First-principles data

[DFT-r2SCAN] MoCo₄Pt [F-43m] (remark: doubtful): cell volume V (Z = 4) = 294.4 Å³
[EAM (force field)] Fe₃Co₅ [Pmm2]: cell volume V (Z = 1) = 90.12 Å³
[r2SCAN+U] NaSr₉Fe₅Mo₅O₃₀ [I-4]: cell volume V = 1222 Å³, number of atoms in the cell = 100
[DFT-HSE06] KNaSnF₆ [P312]: cell volume V (Z = 1) = 160.7 Å³
[r2SCAN+D3(BJ)] Ti₄VN₄ [I4/m]: cell volume V = 180.5 Å³, number of atoms in the cell = 18
[CHGNet 0.3.0 (machine-learned potential)] GeCN₂ [P6₃/mmc]: cell volume V = 113.3 Å³, number of atoms in the cell = 8
[r2SCAN+U+rVV10] Fr₂NaMoCl₆ [Fm-3m]: cell volume V = 1140 Å³, number of formula units Z = 4
[DFT-HSE06] Ba₈La₁₅LuO₃₂ [R-3m]: cell volume V (hexagonal axes) = 3395 Å³, number of atoms in the cell = 168
[PBE+D3(BJ)] Ga₄TeSe₃ [P2/m]: cell volume V = 416.0 Å³, number of atoms in the cell = 16, volume per atom = 26.00 Å³
[DFT-r2SCAN] L12 ZrPt₃ [Pm-3m]: cell volume V (4 atoms) = 65.18 Å³
[PET-OMat-S (machine-learned potential)] Cr₂In₂C [P6₃/mmc]: cell volume V = 152.2 Å³, number of formula units Z = 2
[r2SCAN+rVV10] Rb₃Ho₃US₈ [R-3m]: cell volume V (hexagonal axes, 45 atoms) = 1278 Å³